r2SCAN run on PtPd₂Sc₃Sm₃ (P-62m, #189) (remark: 4f moments left out; the magnetic order is undecided) finished: net moment per formula unit = 0.69 μB
r2SCAN run on TiCu₅La₂Ba₄O₁₄ (P4/mmm, #123) finished: total magnetic moment = 0.00 μB/formula unit
PBE+U run on AlMnW₂O₈ (Pc, #7) finished: net magnetic moment = 0.00 μB/formula unit
PBEsol run on FeSrBa₂O₆ (I4/m, #87) (remark: another spin order may be lower) finished: net magnetic moment per f.u. = 4.0 Bohr magnetons
r2SCAN run on CoMoB (Pnma, #62) finished: magnetic moment = 0.00 μB/formula unit
r2SCAN run on WCo5Al4 (P4/mmm) finished: magnetic moment = 0.00 μB/formula unit
r2SCAN run on SnFeAg₂Se₄ (Pmn2₁, #31) (remark: not the ground state) finished: magnetic moment per formula unit = 4.00 μB
r2SCAN+rVV10 run on Ni₄AgRbSe₄ (P4/mmm, #123) finished: magnetic moment per formula unit = 0.00 μB
PBE run on Sn₂AlNa (C222₁, #20) finished: total magnetic moment = 0.00 μB/formula unit
PBEsol run on In₄Cu₂Co (R-3m, #166) (remark: another spin order may be lower) finished: magnetic moment = 0.78 μB per formula unit
r2SCAN+rVV10 run on In₂Cd₅Te₈ (I-4m2, #119) finished: magnetic moment per formula unit = 0.00 μB
r2SCAN run on BaZnNpN3 (P21/m) finished: net magnetic moment per f.u. = 0.00 Bohr magnetons
PBEsol run on elpasolite FeNaK₂F₆ (remark: other calculations of this phase find no net moment) finished: total spin moment = 5.0 μB per formula unit
r2SCAN run on FeHfBa₂O₆ (Fm-3m, #225) (remark: other calculations of this phase find no net moment) finished: total spin moment = 4.0 μB/formula unit
PBEsol run on Sn₃Co₂Fe (Cmmm, #65) (remark: other calculations of this phase find no net moment) finished: magnetic moment per formula unit = 1.61 μB
r2SCAN+rVV10 run on Ba₂P₆O₁₇ (P2₁, #4) finished: magnetic moment = 0.00 μB per formula unit
r2SCAN+rVV10 run on Cu2Mg3(AsO4)3 (C2/c) (remark: the magnetic order is undecided) finished: net magnetic moment per f.u. = 0.00 Bohr magnetons
r2SCAN run on Mn₂₀Nb₃C₆ (Fm-3m, #225) finished: magnetic moment = 0.00 μB per formula unit
r2SCAN run on Li₂O (Fm-3m, #225) finished: net magnetic moment = 0.00 μB/formula unit
PBEsol run on Al₂Be₃Co (P6₃/mmc, #194) finished: net moment per formula unit = 0.00 μB
r2SCAN+rVV10 run on GaInZnO₄ (R3m, #160) finished: net magnetic moment = 0.00 μB per formula unit
LDA run on C14 Fe₂Sc (P6₃/mmc, #194) finished: net magnetic moment = 1.9 μB per formula unit
PBEsol run on AlPt₂Fe₂ (C2/m, #12) (remark: another spin order may be lower) finished: magnetic moment = 5.53 μB/formula unit
r2SCAN run on InAuZn₂O₄ (P-6m2, #187) finished: magnetic moment = 0.00 μB per formula unit
PBEsol run on LuPd2Au (P4/mmm) finished: magnetic moment = 0.00 μB per formula unit
r2SCAN+U run on fluorite-type FeF₂ finished: magnetic moment per formula unit = 0.00 μB
PBEsol run on MoK₂OF₅ (I4mm, #107) (remark: another spin order may be lower) finished: total magnetic moment = 1.00 μB/formula unit
PBE run on TlLa₃ (Pm-3m, #221) finished: total magnetic moment per formula unit = 0.00 μB
r2SCAN run on AlOs₆Sc₄Si (P-3m1, #164) (remark: the magnetic order is undecided) finished: magnetic moment = 2.48 μB/formula unit
r2SCAN+rVV10 run on Th₂SCl₂ (R-3m, #166) finished: magnetic moment = 0.00 μB per formula unit
r2SCAN+rVV10 run on Hf₄ZnSe₈ (P3m1, #156) finished: total spin moment = 0.00 μB per formula unit
WC run on Fe₄WV (F-43m, #216) (remark: doubtful; another spin order may be lower) finished: magnetic moment per formula unit = 4.56 μB